Simulation summary

## CsSrSbBr6 (space group P312), (11-20) surface, 11.4 Å film
DFT-r2SCAN results
E_surf: 0.15 J m⁻²

## Ca5Pb3 (10-11) surface (space group P63/mcm, No. 193), 5.2 Å thin film
DFT-PBEsol results
E_surf: 0.63 J m⁻²

## Pb2TiO6 (100) surface (space group P42/mnm, No. 136)
r²SCAN+U results
E_surf: 0.92 J m⁻²

## Fe8Co2Ga (space group C2/m), (20-1) surface
DFT-r2SCAN results
E_surf: 2.34 J m⁻²

## CoAg (10-10) surface (space group P-3m1, No. 164), 4.7 Å thin film
DFT-PBEsol results
remark: doubtful: this method may have relaxed the cell to another structure than the given one
E_surf: 1.39 J m⁻²

## Mn3As2 (101) surface (space group C2/m, No. 12), terminated by half a layer of Mn over half a layer of Mn, As, As, 2 Mn, half a layer of Mn, half a layer of Mn and As
DFT-r2SCAN results
E_surf: 1.05 J m⁻²

## LiCoC4O4 (110) surface (space group P-43m, No. 215), without spin polarization
DFT-r2SCAN results
E_surf: 0.18 J m⁻²

## La4Sc4PSe10Br (space group P1), (10-1) surface
DFT-r2SCAN results
E_surf: 0.58 J m⁻²

## Tl3AsS3 (31-42) surface (space group R3m, No. 160)
r²SCAN+rVV10 results
E_surf: 0.35 J m⁻²

## Li3CoH6 (111) surface (space group C2/m, No. 12), without spin polarization
DFT-r2SCAN results
E_surf: 0.56 J m⁻²

## HfZr5Si4 (111) surface (space group P4/m, No. 83)
DFT-r2SCAN results
E_surf: 2.10 J m⁻²

## YSb3Te6 (0001) surface (space group R-3m, No. 166)
r²SCAN+rVV10 results
E_surf: 0.15 J m⁻²

## AgAlSnS4 (112) surface (space group I-4, No. 82), alternate slab termination
DFT-r2SCAN results
E_surf: 0.59 J m⁻²

## Cs4Hg3ZnIn2Al2Te12 (111) surface (space group C2/c, No. 15)
DFT-r2SCAN results
E_surf: 0.26 J m⁻²

## V4N3 (100) surface (space group I4/mmm, No. 139), 8.1 Å thin film
PET-OMAD-S (machine-learned potential) results
E_surf: 1.32 J m⁻²

## Cs2TeCl4I2 (101) surface (space group I4/mmm, No. 139), 6.3 Å thin film
PET-OMat-S (machine-learned potential) results
E_surf: 0.02 J m⁻²